strontium vanadate fluorapatite (Sr$_5$V$_3$O$_{12}$F); r²SCAN; Pugh's ratio B/G 2.22; speed of longitudinal sound waves 5.43 km s⁻¹; shear wave velocity 2.88 km s⁻¹; mean sound velocity v$_m$ 3.22 km s⁻¹; θ$_{Debye}$ 386 K; minimum lattice thermal conductivity 1.0 W/mK
Re$_2$Co$_{21}$B$_6$ (space group Fm$\bar{3}$m); r²SCAN (remark: metallic, and in good metals electrons carry most of the heat); Pugh's ratio B/G 2.34; speed of longitudinal sound waves 6.46 km s⁻¹; shear wave velocity 3.37 km s⁻¹; mean sound velocity v$_m$ 3.77 km s⁻¹; θ$_{Debye}$ 528 K; minimum lattice thermal conductivity 1.6 W/mK
chromatite (CaCrO$_4$); r²SCAN; Pugh's ratio B/G 2.55; speed of longitudinal sound waves 6.18 km s⁻¹; shear wave velocity 3.14 km s⁻¹; mean sound velocity v$_m$ 3.52 km s⁻¹; θ$_{Debye}$ 438 K; minimum lattice thermal conductivity 1.2 W/mK
Ta$_3$Sn (space group P4/mmm); r²SCAN (remark: metallic, and in good metals electrons carry most of the heat); Pugh's ratio B/G 3.69; speed of longitudinal sound waves 4.16 km s⁻¹; shear wave velocity 1.86 km s⁻¹; mean sound velocity v$_m$ 2.10 km s⁻¹; θ$_{Debye}$ 236 K; minimum lattice thermal conductivity 0.63 W/mK
CaFeO2Cl (space group C2/m); r2SCAN+U; Pugh's ratio B/G 2.50; speed of longitudinal sound waves 5.79 km s⁻¹; shear wave velocity 2.96 km s⁻¹; mean sound velocity v$_m$ 3.31 km s⁻¹; θ$_{Debye}$ 389 K; minimum lattice thermal conductivity 1.0 W/mK
K$_2$ZnF$_4$ (space group I4/mmm); r²SCAN; Pugh's ratio B/G 2.23; speed of longitudinal sound waves 4.98 km s⁻¹; shear wave velocity 2.64 km s⁻¹; mean sound velocity v$_m$ 2.95 km s⁻¹; θ$_{Debye}$ 354 K; minimum lattice thermal conductivity 0.93 W/mK
HfZrPt2Cu2In2 (space group P-4m2); r²SCAN (remark: metallic, and in good metals electrons carry most of the heat); Pugh's ratio B/G 4.06; speed of longitudinal sound waves 4.14 km s⁻¹; shear wave velocity 1.78 km s⁻¹; mean sound velocity v$_m$ 2.01 km s⁻¹; θ$_{Debye}$ 233 K; minimum lattice thermal conductivity 0.65 W/mK
Sr3Ca4Au4 (space group Immm); r²SCAN (remark: metallic, and in good metals electrons carry most of the heat); Pugh's ratio B/G 2.87; speed of longitudinal sound waves 2.96 km s⁻¹; shear wave velocity 1.44 km s⁻¹; mean sound velocity v$_m$ 1.62 km s⁻¹; θ$_{Debye}$ 154 K; minimum lattice thermal conductivity 0.33 W/mK
Sc$_2$Mg$_2$Hf (space group I4/mmm); r²SCAN (remark: metallic, and in good metals electrons carry most of the heat); Pugh's ratio B/G 1.51; speed of longitudinal sound waves 4.88 km s⁻¹; shear wave velocity 2.89 km s⁻¹; mean sound velocity v$_m$ 3.20 km s⁻¹; θ$_{Debye}$ 334 K; minimum lattice thermal conductivity 0.73 W/mK
Pb$_2$Sb$_2$S$_5$ (space group Pnma); r2SCAN+rVV10; Pugh's ratio B/G 2.23; speed of longitudinal sound waves 3.07 km s⁻¹; shear wave velocity 1.62 km s⁻¹; mean sound velocity v$_m$ 1.82 km s⁻¹; θ$_{Debye}$ 185 K; minimum lattice thermal conductivity 0.41 W/mK
Ni$_5$Al (space group Cmmm); r²SCAN (remark: metallic, and in good metals electrons carry most of the heat); Pugh's ratio B/G 2.07; speed of longitudinal sound waves 6.42 km s⁻¹; shear wave velocity 3.48 km s⁻¹; mean sound velocity v$_m$ 3.88 km s⁻¹; θ$_{Debye}$ 523 K; minimum lattice thermal conductivity 1.5 W/mK
LaTiGe$_3$ (space group P6$_3$/mmc); r²SCAN (remark: metallic, and in good metals electrons carry most of the heat); Pugh's ratio B/G 1.44; speed of longitudinal sound waves 5.32 km s⁻¹; shear wave velocity 3.19 km s⁻¹; mean sound velocity v$_m$ 3.53 km s⁻¹; θ$_{Debye}$ 385 K; minimum lattice thermal conductivity 0.87 W/mK
Bi$_7$O$_4$(PO$_4$)$_4$ (space group P$\bar{1}$); r²SCAN; Pugh's ratio B/G 1.80; speed of longitudinal sound waves 4.12 km s⁻¹; shear wave velocity 2.33 km s⁻¹; mean sound velocity v$_m$ 2.59 km s⁻¹; θ$_{Debye}$ 322 K; minimum lattice thermal conductivity 0.85 W/mK
C$_7$H$_{10}$N$_2$O$_2$ (space group P$\bar{1}$); r2SCAN+rVV10; Pugh's ratio B/G 1.89; speed of longitudinal sound waves 4.10 km s⁻¹; shear wave velocity 2.28 km s⁻¹; mean sound velocity v$_m$ 2.54 km s⁻¹; θ$_{Debye}$ 374 K; minimum lattice thermal conductivity 1.2 W/mK
Mg$_3$GaSn$_4$ (space group Pmmm); r²SCAN (remark: metallic, and in good metals electrons carry most of the heat); Pugh's ratio B/G 5.89; speed of longitudinal sound waves 3.38 km s⁻¹; shear wave velocity 1.26 km s⁻¹; mean sound velocity v$_m$ 1.43 km s⁻¹; θ$_{Debye}$ 149 K; minimum lattice thermal conductivity 0.40 W/mK
CaH$_2$P$_2$O$_7$ (space group C2/c); r²SCAN; Pugh's ratio B/G 1.84; speed of longitudinal sound waves 5.91 km s⁻¹; shear wave velocity 3.32 km s⁻¹; mean sound velocity v$_m$ 3.69 km s⁻¹; θ$_{Debye}$ 481 K; minimum lattice thermal conductivity 1.3 W/mK
Rb$_2$Na$_2$IrO$_4$ (space group P2$_1$/c); r²SCAN; Pugh's ratio B/G 2.52; speed of longitudinal sound waves 3.78 km s⁻¹; shear wave velocity 1.92 km s⁻¹; mean sound velocity v$_m$ 2.16 km s⁻¹; θ$_{Debye}$ 250 K; minimum lattice thermal conductivity 0.65 W/mK
Sr2PdGa3Al4 (space group P-4m2); r²SCAN (remark: metallic, and in good metals electrons carry most of the heat); Pugh's ratio B/G 2.05; speed of longitudinal sound waves 4.77 km s⁻¹; shear wave velocity 2.59 km s⁻¹; mean sound velocity v$_m$ 2.89 km s⁻¹; θ$_{Debye}$ 313 K; minimum lattice thermal conductivity 0.73 W/mK
Y$_3$Zr (space group P$\bar{6}$m2); r²SCAN (remark: metallic, and in good metals electrons carry most of the heat); Pugh's ratio B/G 1.56; speed of longitudinal sound waves 4.36 km s⁻¹; shear wave velocity 2.57 km s⁻¹; mean sound velocity v$_m$ 2.84 km s⁻¹; θ$_{Debye}$ 271 K; minimum lattice thermal conductivity 0.54 W/mK
Zn(IO3)2 (space group P21); r²SCAN; Pugh's ratio B/G 1.86; speed of longitudinal sound waves 3.50 km s⁻¹; shear wave velocity 1.96 km s⁻¹; mean sound velocity v$_m$ 2.18 km s⁻¹; θ$_{Debye}$ 264 K; minimum lattice thermal conductivity 0.68 W/mK
LiAlSi (space group F$\bar{4}$3m); r²SCAN; Pugh's ratio B/G 1.10; speed of longitudinal sound waves 8.66 km s⁻¹; shear wave velocity 5.55 km s⁻¹; mean sound velocity v$_m$ 6.10 km s⁻¹; θ$_{Debye}$ 702 K; minimum lattice thermal conductivity 1.6 W/mK
VPd5Pt4 (space group C2/m); r²SCAN (remark: metallic, and in good metals electrons carry most of the heat); Pugh's ratio B/G 2.88; speed of longitudinal sound waves 4.57 km s⁻¹; shear wave velocity 2.23 km s⁻¹; mean sound velocity v$_m$ 2.50 km s⁻¹; θ$_{Debye}$ 303 K; minimum lattice thermal conductivity 0.83 W/mK
Cs2GeSe3 (space group C2/m); r2SCAN+rVV10; Pugh's ratio B/G 2.32; speed of longitudinal sound waves 2.38 km s⁻¹; shear wave velocity 1.24 km s⁻¹; mean sound velocity v$_m$ 1.39 km s⁻¹; θ$_{Debye}$ 124 K; minimum lattice thermal conductivity 0.24 W/mK
Sr2AlSi (space group Amm2); r²SCAN (remark: metallic, and in good metals electrons carry most of the heat); Pugh's ratio B/G 1.32; speed of longitudinal sound waves 4.96 km s⁻¹; shear wave velocity 3.05 km s⁻¹; mean sound velocity v$_m$ 3.36 km s⁻¹; θ$_{Debye}$ 320 K; minimum lattice thermal conductivity 0.63 W/mK
Ba$_2$PtAuIn$_4$ (space group Amm2); r²SCAN (remark: metallic, and in good metals electrons carry most of the heat); Pugh's ratio B/G 2.25; speed of longitudinal sound waves 3.00 km s⁻¹; shear wave velocity 1.59 km s⁻¹; mean sound velocity v$_m$ 1.77 km s⁻¹; θ$_{Debye}$ 174 K; minimum lattice thermal conductivity 0.37 W/mK
Ca2Ag6Ga (space group R-3m); r²SCAN (remark: metallic, and in good metals electrons carry most of the heat); Pugh's ratio B/G 3.34; speed of longitudinal sound waves 3.71 km s⁻¹; shear wave velocity 1.72 km s⁻¹; mean sound velocity v$_m$ 1.93 km s⁻¹; θ$_{Debye}$ 210 K; minimum lattice thermal conductivity 0.53 W/mK
Rh$_2$TaIn (space group P4/mmm); r²SCAN (remark: metallic, and in good metals electrons carry most of the heat); Pugh's ratio B/G 2.54; speed of longitudinal sound waves 4.81 km s⁻¹; shear wave velocity 2.44 km s⁻¹; mean sound velocity v$_m$ 2.74 km s⁻¹; θ$_{Debye}$ 323 K; minimum lattice thermal conductivity 0.85 W/mK
Mg$_{16}$ZrAl$_{12}$ (space group R3m); r²SCAN (remark: metallic, and in good metals electrons carry most of the heat); Pugh's ratio B/G 1.96; speed of longitudinal sound waves 6.45 km s⁻¹; shear wave velocity 3.55 km s⁻¹; mean sound velocity v$_m$ 3.96 km s⁻¹; θ$_{Debye}$ 438 K; minimum lattice thermal conductivity 1.0 W/mK
Ca$_2$LaIn (space group P4/mmm); r²SCAN (remark: metallic, and in good metals electrons carry most of the heat); Pugh's ratio B/G 1.32; speed of longitudinal sound waves 3.89 km s⁻¹; shear wave velocity 2.39 km s⁻¹; mean sound velocity v$_m$ 2.64 km s⁻¹; θ$_{Debye}$ 244 K; minimum lattice thermal conductivity 0.47 W/mK
Sr4SiP4 (space group P42/nmc); r2SCAN+rVV10; Pugh's ratio B/G 1.62; speed of longitudinal sound waves 5.27 km s⁻¹; shear wave velocity 3.06 km s⁻¹; mean sound velocity v$_m$ 3.40 km s⁻¹; θ$_{Debye}$ 339 K; minimum lattice thermal conductivity 0.71 W/mK
SrGa$_2$O$_4$ (space group P2$_1$/c); r²SCAN; Pugh's ratio B/G 2.26; speed of longitudinal sound waves 5.42 km s⁻¹; shear wave velocity 2.86 km s⁻¹; mean sound velocity v$_m$ 3.20 km s⁻¹; θ$_{Debye}$ 394 K; minimum lattice thermal conductivity 1.1 W/mK
C$_{11}$H$_{18}$O$_4$ (space group P2$_1$); r2SCAN+rVV10; Pugh's ratio B/G 1.94; speed of longitudinal sound waves 3.81 km s⁻¹; shear wave velocity 2.11 km s⁻¹; mean sound velocity v$_m$ 2.35 km s⁻¹; θ$_{Debye}$ 348 K; minimum lattice thermal conductivity 1.1 W/mK